crystal, symmetry, theory, result
AlB2N2P, P3m1, PBEsol, lowest optical phonon at the zone centre (negative if imaginary) 162.0 cm⁻¹
NbTe4I, "C2/m, no. 12", r2SCAN+D4, electron effective mass 1.04 electron masses
UO2Br2 (uranyl dibromide), "Cmmm, no. 65", HSE06, calculated band gap 2.98 eV
BeRh2O4, Fd-3m, r2SCAN, density 6.92 g/cm³; cohesive energy 5.08 eV/atom